Calculated properties

| Formula | Space group | Theory | Remark | Result |
|---|---|---|---|---|
| Ni₄Pt₅Co₄ | #87 | PET-OMat-S (machine-learned potential) | - | unit cell volume 334.7 Å³; number of formula units Z 2 |
| PbSnNb | #9 | hybrid DFT (HSE06) | - | volume of the unit cell (24 atoms) 553.4 Å³ |
| Zn₃MgCsP₃ | #25 | DFT-PBEsol | - | unit cell volume (8 atoms) 172.3 Å³ |
| OsRu₂Ti₃P₃ | #38 | r2SCAN+rVV10 | - | unit cell volume (Z = 2) 245.2 Å³ |
| MgCdGe2O6 | R3 | DFT-PBE | - | unit-cell volume (hexagonal axes) 328.1 Å³; number of formula units Z 3 |
| Ag₂KSbS₃ | #2 | r2SCAN0 | - | volume of the unit cell 705.3 Å³; number of atoms in the cell 28 |
| Ga₄NiCo₂Mn | #166 | DFT (r2SCAN) | - | cell volume V (hexagonal axes) 297.8 Å³; number of atoms in the cell 24 |
| K2PaF6 | P-62m | DFT (r2SCAN) | - | unit-cell volume (9 atoms) 139.6 Å³; volume per atom 15.51 Å³ |
| Zn₂SrN₂ | #164 | hybrid DFT (HSE06) | - | cell volume V (Z = 1) 67.20 Å³; volume per atom 13.44 Å³ |
| Mn₂SeTe | #156 | optB88-vdW | not the ground state | unit-cell volume 114.0 Å³; number of formula units Z 1; volume per atom 28.49 Å³ |
| LuIn3C6N12 | R3 | hybrid DFT (HSE06) | - | unit-cell volume (hexagonal axes) 955.8 Å³; number of atoms in the cell 66 |
| CoIr₂MgC | #123 | DFT (r2SCAN) | doubtful | volume of the conventional unit cell 63.82 Å³; number of atoms in the cell 5; volume per atom 12.76 Å³ |
| zinc blende beryllium sulfide | #216 | HSE06+D3 | - | unit cell volume 110.5 Å³; number of atoms in the cell 8 |
| ScB₅N₆ | #187 | PBE+D3(BJ) | - | volume of the unit cell (Z = 1) 122.2 Å³; volume per atom 10.18 Å³ |
| HfCaSe₃ | #38 | hybrid DFT (HSE06) | - | cell volume V 283.8 Å³; number of formula units Z 2; volume per atom 28.38 Å³ |
| YbCd2 | P6/mmm | DFT (r2SCAN) | - | conventional cell volume (3 atoms) 73.95 Å³; volume per atom 24.65 Å³ |